DFT results

## Ga2BaGeO6 in C2/c
DFT (r2SCAN) results
linear pressure coefficient of Eg: 31.8 meV/GPa
calculated band gap volume deformation potential: -2.08 eV
calculated logarithmic volume derivative of the minimum direct bandgap: -2.78 eV
bulk modulus: 65.3 GPa

## CuLaO3 in Pbcm
DFT (r2SCAN) results
electron polaron coupling constant α: 2.96
electron polaron binding energy Ep: 143 meV
mean longitudinal optical phonon energy: 46 meV

## Mo2CaSi2C in P4/mmm
DFT (r2SCAN) results
reflectance dip wavelength: 400 nm
reflectance at the dip: 42 %

## Hg2As3P in Cm
DFT (r2SCAN) results
density ρ: 7.38 g/cc
cohesive energy Ec: 2.12 eV atom⁻¹
DOS at the Fermi level: 0.14 per eV per atom

## Pd15InSn4 in P4/mmm
DFT (r2SCAN) results
average imaginary part of the interband relative permittivity (800–2500 nm): 41

## BP in P-6m2
PET-OMat-S (machine-learned potential) results
formation energy per atom: 0.9 eV atom⁻¹
lab value: BP (phase not stated): formation enthalpy -27.6 kcal/mol, or -0.598 eV/atom (298 K, crystalline, fluorine bomb calorimetry)

## Ga3PtNa3O8 in R-3m
DFT (r2SCAN) results
electron effective mass for density of states calculations: 2.0 m_0
Nc at 300 K: 7.3e+19 cm^-3
energy separation to the next conduction band: 0.84 eV
hole effective mass mh*: 6.7 m_0
density-of-states mass md* for holes: 15 m_0
NV (300 K): 1.4e+21 cm^-3

## CuHf2As4 in P-4m2
DFT (r2SCAN) results
Cu–As nearest-neighbor distance: 2.40 Å
dNN(As–As): 2.64 Å
Hf–As nearest-neighbor distance: 2.81 Å